Computed values

BiAlCdTe (space group R3m) was studied in r2SCAN+rVV10, where its volume of the unit cell (hexagonal axes) equals 396.7 Å³, its number of atoms in the cell equals 12 and its volume per atom equals 33.06 Å³. Ga2AlZn3Y3La3 (space group Imm2) was studied in DFT-r2SCAN, where its volume of the unit cell equals 599.1 Å³, its number of formula units Z equals 2 and its volume per atom equals 24.96 Å³. Within PET-OMAD-S (machine-learned potential), V2CoSe4 (space group C2/m) is found to have a volume of the unit cell (Z = 2) of 223.8 Å³. CuNaPO4 (space group P212121) was studied in DFT-r2SCAN, where its volume of the unit cell (Z = 4) equals 332.4 Å³. Within r2SCAN+rVV10, Y4GeTe3 (space group Cmmm) is found to have a volume of the unit cell (16 atoms) of 451.4 Å³. Sn7Nb12O44 (space group P-1) was studied in PBE0, where its volume of the unit cell equals 765.5 Å³, its number of formula units Z equals 1 and its volume per atom equals 12.15 Å³. Within DFT-r2SCAN, HgAgPTe4 (space group Pc) is found to have a volume of the unit cell (14 atoms) of 435.2 Å³ and a volume per atom of 31.09 Å³. AuHgSBr (space group Pbcm) was studied in r2SCAN+rVV10, where its volume of the unit cell (16 atoms) equals 453.4 Å³ and its volume per atom equals 28.34 Å³. ReZnSr2O6 (space group Fm-3m) was studied in DFT-PBE, where its volume of the unit cell equals 516.9 Å³ and its number of atoms in the cell equals 40. Within DFT-PBEsol, Ti2RuMoC4 (space group P2/m) is found to have a volume of the unit cell (Z = 1) of 78.72 Å³. NbAl2NaO6 (space group P4mm) was studied in SevenNet-l3i5 (machine-learned potential), where its volume of the unit cell (10 atoms) equals 129.9 Å³. Within r2SCAN+rVV10, YHI (space group R-3m) is found to have a volume of the unit cell (hexagonal axes, Z = 6) of 417.4 Å³. ordered HgBr0.5Cl0.5 (space group I4mm) was studied in r2SCAN+rVV10, where its volume of the unit cell equals 227.3 Å³, its number of atoms in the cell equals 8 and its volume per atom equals 28.41 Å³. LaPdPt4 (space group Cmmm) was studied in DFT-PBEsol, where its volume of the unit cell equals 218.6 Å³, its number of atoms in the cell equals 12 and its volume per atom equals 18.22 Å³. CrCoB8 (space group P21212) was studied in DFT-r2SCAN, where its volume of the unit cell (Z = 2) equals 146.4 Å³. FeCs2F6 (space group P-3m1) was studied in DFT-PBEsol, where its volume of the unit cell (9 atoms) equals 161.4 Å³. orthorhombic TiBaO3 was studied in PBE+SOC, where its volume of the unit cell equals 133.5 Å³, its number of atoms in the cell equals 10 and its volume per atom equals 13.35 Å³. Within r2SCAN+rVV10, In2SiSe (space group I-42d) is found to have a volume of the unit cell (Z = 4) of 457.1 Å³. Within DFT-PBEsol, TiGeO4 (space group Cmmm) is found to have a volume of the unit cell of 119.2 Å³ and a number of formula units Z of 2. B3 AlP was studied in OFR2, where its volume of the unit cell equals 163.5 Å³ and its number of atoms in the cell equals 8. Within DFT-r2SCAN, In6N4PAs (space group P3m1) is found to have a volume of the unit cell (12 atoms) of 226.8 Å³. Within DFT-HSE06, ordered Zr0.5Ti0.5C (space group P-3m1) is found to have a volume of the unit cell (12 atoms) of 137.4 Å³ and a volume per atom of 11.45 Å³. Within PET-OMat-S (machine-learned potential), Zn4Sr2Ba (space group Immm) is found to have a volume of the unit cell (Z = 2) of 432.9 Å³. Within MACE-MPA-0 (machine-learned potential), PtCo4Ti (space group F-43m) is found to have a volume of the unit cell of 297.6 Å³ and a number of formula units Z of 4.